First-principles data

Ba2VO4 (P21/c) by r2SCAN+U => occupation n_5p per Ba atom 5.9, occupied Ba 5p band centre relative to the VBM -13.24 eV, occupation n_3d per V atom 3.1, occupied V 3d band centre relative to the VBM -4.36 eV, occupation n_2p per O atom 5.1, occupied O 2p band centre relative to the VBM -4.33 eV
Pd₁₂PtSb₃ (No. 123) by r²SCAN => mean atomic volume 15.9 A^3/atom
olivine-type Mg₂GeSe₄, at 300 kelvin by r²SCAN => lattice thermal conductivity κL in the a direction 1.9 W/m·K, LTC along the b-axis 2.6 W/m·K, lattice thermal conductivity along the c axis 3.7 W/m·K
AuCl (I41/amd), O on Cl's site by HSE06 => (−/0) defect level above the top of the valence band 0.95 eV, (−/0) defect level below the bottom of the conduction band 1.20 eV